WCrMn intermetallic (Imma) | r2SCAN | C44 76.4 GPa | C55 120 GPa | C66 90.0 GPa